DFT results

formula	symmetry	theory	optical absorption per unit volume of a small spherical particle in water between 400 and 700 nm [μm²/μm³]	optical absorption per unit volume of a small spherical particle in water between 700 and 1350 nm [μm²/μm³]
Sc3Cu4Si2	P-62m	r²SCAN	17	6.1
orthorhombic La₆AuZn₅	Immm, no. 71	r²SCAN	21	5.3
Ba3Pt3Zn2	Cmcm	r²SCAN	19	7.5
orthorhombic RhAuSn₄	Pbam, no. 55	r²SCAN	11	3.6
tetragonal Ca₂ScPd₄Ga₃	P4̄m2, no. 115	r²SCAN	27	5.4
tetragonal Sc₂CoPt	P4/mmm, no. 123	r²SCAN	17	7.9
orthorhombic SrPdGa	Pnma, no. 62	r²SCAN	27	6.5
orthorhombic YNiPd	Imma, no. 74	r²SCAN	16	4.2
Fe4Si	I4/m	r²SCAN	17	5.6
orthorhombic SrAgZn	Imm2, no. 44	r²SCAN	26	5.3
hexagonal La₂IrPdP₂	P6̄m2, no. 187	r²SCAN	15	8.1
orthorhombic Pd₅AgAs₂	Immm, no. 71	r²SCAN	23	5.1
tetragonal MoFe₂Pt	I4̄m2, no. 119	r²SCAN	7.8	3.7
orthorhombic FeCo₃	Imma, no. 74	r²SCAN	15	5.7
orthorhombic Nb₂IrPd₂	Immm, no. 71	r²SCAN	10	4.3
Na3Li4Sn2	P-3m1	r²SCAN	18	8.6
Mn3Zn	P4/mmm	r²SCAN	19	7.9
monoclinic Y₆GeAs₂Te₃	C2/m, no. 12	r²SCAN+rVV10	12	10
tetragonal Y₂Pd₂In	P4/mbm, no. 127	r²SCAN	20	6.7
hexagonal Hf₂CAs	P6₃/mmc, no. 194	r²SCAN	12	8.6
Co2NiRh	Pmma	r²SCAN	11	3.3
BaAgBi	P-6m2	r²SCAN+rVV10	13	1.9
tetragonal SrRh₂Ga₂	I4/mmm, no. 139	r²SCAN	21	4.3
BaLaAg2	P4/mmm	r²SCAN	28	11